crystal; symmetry; theory; result
PbPt2Se3; P41212; r2SCAN; "conventional cell volume 647.3 Å³; number of formula units Z 4"
ScGaSi; Cmcm; PBEsol; "conventional cell volume 203.6 Å³; number of formula units Z 4"
monoclinic In2GaP2As; Cm; PBEsol; conventional cell volume (Z = 2) 292.3 Å³
cubic Mg2ScNbO6; Fm-3m; BEEF-vdW; "conventional cell volume 511.1 Å³; number of atoms in the cell 40; volume per atom 12.78 Å³"
tetragonal Y5Cd; P4/mmm; LDA; "conventional cell volume 166.4 Å³; number of formula units Z 1"
Hf3SnO8; Amm2; r2SCAN; conventional cell volume (Z = 2) 266.4 Å³
tetragonal Mn3CoNi12; P4/mmm; r2SCAN; "conventional cell volume 176.9 Å³; number of atoms in the cell 16"
rhombohedral CuZn4PS3; R3m; r2SCAN; "conventional cell volume (hexagonal axes) 503.0 Å³; number of atoms in the cell 27"
tetragonal AgAl3; P4/nmm; PET-OMat-S (machine-learned potential); "conventional cell volume 133.9 Å³; number of atoms in the cell 8; volume per atom 16.73 Å³"
orthorhombic TiNb2Bi; Cmcm; r2SCAN; "conventional cell volume 321.1 Å³; number of atoms in the cell 16"
TaAg; Pm-3m; r2SCAN; "conventional cell volume (Z = 1) 35.25 Å³; volume per atom 17.62 Å³"
tetragonal BaSrZr2O6; I-42m; r2SCAN+D3(BJ)-ATM; "conventional cell volume 285.9 Å³; number of formula units Z 2"
trigonal Hf2TiAs3; P-3m1; r2SCAN; conventional cell volume (6 atoms) 114.4 Å³
orthorhombic Pd6In3Hf2Ga; Cmmm; HSE06; "conventional cell volume 416.7 Å³; number of atoms in the cell 24"
scheelite-type HfSiO4; I41/a; r2SCAN; "conventional cell volume 233.0 Å³; number of formula units Z 4"
AgGaSe2; R-3m; MACE-MPA-0 (machine-learned potential); "conventional cell volume (hexagonal axes) 250.3 Å³; number of atoms in the cell 12"